Simulation summary

compound & symmetry & system & method & remark & result \\
\hline
o-HfO2 & Pca2_1, No. 29 & C dopant on a Hf site (CHf) & DD-RSH-CAM & - & (3+/2+) defect level above the top of the valence band 1.38 eV; (3+/2+) defect level below the bottom of the conduction band 5.81 eV; (2+/+) defect level above the top of the valence band 1.62 eV; (2+/+) defect level below the bottom of the conduction band 5.57 eV \\
AgAtCl5 & P-1, No. 2 & - & r2SCAN+rVV10 & - & number of 4d electrons per silver atom in filled states 9.5; occupied Ag 4d band center relative to the valence band maximum -3.56 eV; number of 6p electrons per astatine atom in filled states 3.8; number of 3p electrons per chlorine atom in filled states 5.4; occupied Cl 3p band center relative to the valence band maximum -2.47 eV \\
Cu6ScY2 & P6/mmm, No. 191 & - & r²SCAN & - & elastic shear modulus 21.5 GPa; Young modulus 59.7 GPa; ν 0.39; crystallographic density Dx 6.44 g/cc; bulk modulus 85.4 GPa; elastic anisotropy (universal index) 0.39 \\
KTlPaI6 & P-31c & - & r2SCAN+rVV10 & - & total magnetic moment per atom 0.0 μ_B/atom \\
pyrochlore Ir2Bi2O7 & - & - & SCAN & - & average volume per atom 12 Å^3/atom \\
Ga3InN4 & Cm, No. 8 & - & r²SCAN & - & one-dimensional r.m.s. amplitude of vibration of indium atoms at 298 K 0.064 Å; one-dimensional r.m.s. amplitude of vibration of gallium atoms at 298 K 0.061 Å; one-dimensional r.m.s. amplitude of vibration of nitrogen atoms at 298 K 0.066 Å \\
RbBaYWO6 & P4/nmm & - & HSE06 & - & theoretical bandgap 3.9 eV \\
CS2 & P4_2/mnm, No. 136 & - & r2SCAN+rVV10 & - & theoretical bandgap 3.1 eV \\
(001) CaSiP2 surface & P4_12_12, No. 92 & terminated by 2 P, with Ca beneath & r²SCAN & - & surface formation energy 0.8 J m⁻² \\
F-43m ScPtSb(100) on I4/mmm K2MgH4(001) & - & - & r2SCAN+rVV10 & - & work per unit area to separate the interface into two free surfaces 0.72 J m⁻²; shortest interatomic distance across the interface 1.70 Å; interface dipole 2.72 eV \\
rock-salt TaC & - & (110) biaxial strain, ε = -0.5% & HSE06 & - & DOS within ~0.2 eV of EF 0.256 states/eV per atom; average vF 11.71 10⁵ m/s; E(ε) − E(0) 1.181 meV/atom; average of the two in-plane principal stresses (tension taken as positive) -3.606 GPa \\
GaCd2CuTe4 & I-42m, No. 121 & - & r2SCAN+rVV10 & without LO-TO splitting & highest-frequency Γ mode without LO–TO splitting 195 cm⁻¹ \\
GaIrTaLi & F-43m, No. 216 & - & r²SCAN & - & energy separation ΔE to the next valence band 2.04 eV \\
SnBaS2 & P2_1/c, No. 14 & hole transport & r2SCAN+SOC & - & max. power factor/τ (T = 300 K) 8.4 ×10¹⁰ W/(m K² s); max. power factor/τ (T = 600 K) 20 ×10¹⁰ W/(m K² s); max. power factor/τ (T = 900 K) 26 ×10¹⁰ W/(m K² s) \\
Ga2AgCu2 & Cmmm, No. 65 & - & r²SCAN & - & Cu 3d partial density of states at the Fermi level per eV per Cu atom 0.084; Ag 4d partial density of states at the Fermi level per eV per Ag atom 0.038; Ga 4s partial density of states at the Fermi level per eV per Ga atom 0.077; Ga 4p partial density of states at the Fermi level per eV per Ga atom 0.31 \\
GaRh6Mn5 & Immm, No. 71 & - & r²SCAN & - & total magnetic moment per atom 0.0 μ_B/atom \\